Computed values

At the DFT-r2SCAN level, ZnSnP2 in P-4m2 shows a modulus of rigidity (G) of 43.9 GPa, a Young's modulus of 110 GPa, a Poisson ratio of 0.25, a crystallographic density Dx of 4.52 g cm⁻³, an inverse volume compressibility of 74.5 GPa and an A^U of 0.55. Measurements on ZnSnP2 (chalcopyrite, I-42d) find a density of 4.527 g/cm³ (X-ray) and a bulk modulus of 69.4 GPa (298 K). At the DFT-r2SCAN level, Zr3Ni4Si3Ge in Imm2 (-2% biaxial strain in the (001) plane) shows an a-axis length of 3.786 angstrom, a cell parameter along the b axis of 12.51 angstrom, a c of 6.490 angstrom, a crystallographic density Dx of 7.189 g cm⁻³, an average distance from each atom to its closest neighbor of 2.426 angstrom and a distance from germanium to the closest atom in its first coordination shell of 2.370 angstrom. According to DFT-r2SCAN, AgAlSe2O8 in C2/m has an average volume per atom of 13 Å3/atom. At the DFT-r2SCAN level, MgBeH4 in I41/amd shows a mean net atomic charge of Mg from Bader analysis of 1.72 e, a mean net atomic charge of Be from Bader analysis of 1.64 e and a mean net atomic charge of H from Bader analysis of -0.84 e. According to DFT-r2SCAN, NiPd14Zn in Amm2 has an E_f of -0.1 eV atom⁻¹. At the DFT-r2SCAN level, GaOSc3 in Cmcm shows a 3d orbital population per Sc atom (occupied states) of 1.8, a scandium 3d band centre (filled states only, Fermi level at zero) of -1.82 eV, a 4s orbital population per Ga atom (occupied states) of 1.3, a gallium 4s band centre (filled states only, Fermi level at zero) of -6.49 eV, a 4p orbital population per Ga atom (occupied states) of 2.7 and a gallium 4p band centre (filled states only, Fermi level at zero) of -1.95 eV. At the r2SCAN+U+rVV10 level, K2MnSnBr6 in R-3 shows a convex hull distance ΔE_hull of 45 meV/atom, a crystallographic density Dx of 3.75 g cm⁻³ and a SOC-corrected formation energy of -1.390 eV atom⁻¹. At the DFT-r2SCAN level, Cu4Ga2ScTi in P4/mmm shows an unscreened plasma energy of the conduction electrons of 4.32 eV, a lowest bare plasma energy over all polarisations of 4.26 eV, a first (lowest) plasmon energy of 14.77 eV, a solar absorptance αs (opaque) of 50 %, a daylight transmittance of a 10 nm film of 37 % and a spectral extent of optical hyperbolicity of 0.00 eV. According to TM, CuSbSr in P-6m2 has an E_f of -0.7 eV atom⁻¹. At the DFT-r2SCAN level, Nb2O8Sr3 in R-3m shows an electron effective mass of 0.46 mₑ. According to r2SCAN+rVV10, cubic CdS (110) deposited on tetragonal InGaAs2 (100) [zincblende (110)] (remark: not checked against measurements) has a VBM of CdS relative to InGaAs2 of -1.23 eV and a CBM of CdS relative to InGaAs2 of 0.05 eV. According to r2SCAN+D3(BJ), F4O2Os in P61 ((0001) in-plane biaxial strain of +1%) has an average volume per atom of 14 Å3/atom. At the DFT-r2SCAN level, CuAu2Zn6 in C2/m shows an unscreened plasma energy of the conduction electrons of 7.93 eV, a lowest bare plasma energy over all polarisations of 7.30 eV, a first (lowest) plasmon energy of 11.51 eV, a plasmonic figure of merit −ε′/ε″ at 633 nm of 1.1, a solar absorptance αs (opaque) of 20 % and a daylight transmittance of a 10 nm film of 20 %. At the DFT (LDA) level, Cl4Ti in I-42m shows a lowest optical-branch frequency at the BZ center (negative for an imaginary mode) of 71.74 cm⁻¹. According to DFT-r2SCAN, the rhenium–silicon anti-site defect pair in GdRe4Si2 in Pnnm (charge: 0) has a swap energy ΔE_swap for two nearby atoms of 2.98 eV. According to DFT-r2SCAN, Ir2PdV in Ama2 has a density of states at the Fermi energy including spin-orbit interaction of 0.70 per eV per atom. At the r2SCAN+rVV10 with HSE06 band edges level, cubic Mg3P2 (100) deposited on rhombohedral KNdS2 (10-14) (remark: 4f levels left out) shows a VBM of Mg3P2 relative to KNdS2 of 0.77 eV and a CBM of Mg3P2 relative to KNdS2 of -0.07 eV. At the DFT-r2SCAN level, Ge4IrLa2Pt3 in P-4m2 shows a mean atoms-in-molecules (AIM) basin volume for La of 20.7 Å3, a mean atoms-in-molecules (AIM) basin volume for Ir of 21.9 Å3, a mean atoms-in-molecules (AIM) basin volume for Pt of 22.6 Å3 and a mean atoms-in-molecules (AIM) basin volume for Ge of 15.2 Å3. According to DFT-r2SCAN, Gd2Ir3LaMg3 in Amm2 has a net magnetization of 0.0 μB per atom. According to MS-PBEl, Ni2W in I4/mmm has an average DOS within approximately ±0.2 eV of the Fermi level of 0.510 states/eV per atom and an average band velocity magnitude at EF of 1.988 10⁵ m/s. At the DFT-r2SCAN level, BaO2Zn in P3121 shows a pressure dependence ∂νi/∂P of the highest-frequency vibration of 8.8 cm-1/GPa, a Grüneisen parameter γi of the highest-wavenumber mode of 1.30, a smallest Gruneisen parameter of phonon modes at 50 cm-1 and above of -0.1 and a volumetric elastic modulus of 93 GPa. At the r2SCAN-L level, lutetium on the barium site (Lu_{Ba}) in monoclinic Ba2BiO6Ta (1/6 substitution) shows a substitution energy E_sub of 0.6 eV. At the DFT-r2SCAN level, Ir3Mg2Zr2 in R-3m shows an absorptive part of the interband relative permittivity at 3 eV of 10 and an absorptive part of the interband relative permittivity at 5 eV of 10. According to PET-MAD-S 1.6 (machine-learned potential), the F6Pb2Sr (1 1 0) surface in Immm (10.1 Å thick) has a specific surface energy of 0.3 J/m^2. According to DFT (LDA), the beta-Cr2N (10-10) surface in P-31m (12.3 Å thick) has an average DOS within approximately ±0.2 eV of the Fermi level of 0.956 states/eV per atom. According to r2SCAN+rVV10, AgBaI4Rb in P21/m has a mean net atomic charge of Rb from Bader analysis of 0.84 e, a mean net atomic charge of Ag from Bader analysis of 0.26 e, a mean net atomic charge of Ba from Bader analysis of 1.52 e and a mean net atomic charge of I from Bader analysis of -0.66 e. According to DFT-r2SCAN, Co3Fe2Ge in P-3m1 (-1% axial strain in the [0001] direction) has a lowest optical-branch frequency at the BZ center (negative for an imaginary mode) of 182.0 cm⁻¹. According to r2SCAN + SOC, p-type conduction in C14H8Ag2N8 in P-1 has a peak relaxation-time-normalized power factor at 300 K of 12 ×10¹⁰ W/(m K² s), a peak relaxation-time-normalized power factor at 600 K of 17 ×10¹⁰ W/(m K² s) and a peak relaxation-time-normalized power factor at 900 K of 18 ×10¹⁰ W/(m K² s). According to r2SCAN+rVV10, CdSe4Zn3 in P-4m2 (T = 300 K) has a κ_lat (a axis) of 8.1 W/m-K, a κL along b of 8.1 W/m-K and a κ_lat (c axis) of 5.8 W/m-K. At the DFT-r2SCAN level, AuCa2La in Pnma shows a density of states at the Fermi energy including spin-orbit interaction of 0.88 per eV per atom. At the r2SCAN+rVV10 level, CuGa2Se3Cl in Cm shows a convex hull distance ΔE_hull of 31 meV/atom, a cohesive energy (E_coh) of 3.54 eV atom⁻¹ and a crystallographic density Dx of 4.79 g cm⁻³. According to DFT-r2SCAN, S5SnTb2 in Pbam has a mean phonon frequency ⟨ω⟩ for Tb atoms of 104 cm⁻¹, a mean phonon frequency ⟨ω⟩ for Sn atoms of 138 cm⁻¹ and a mean phonon frequency ⟨ω⟩ for S atoms of 242 cm⁻¹.